DFT results

* ordered PbTe₀.₇₅S₀.₂₅ (space group Pm3̄m, no. 221): PET-OMat-S (machine-learned potential) (remark: doubtful: the cell and its end members may not have kept one structure) mixing enthalpy with respect to Fm3̄m PbS and Fm3̄m PbTe 50.13 meV per atom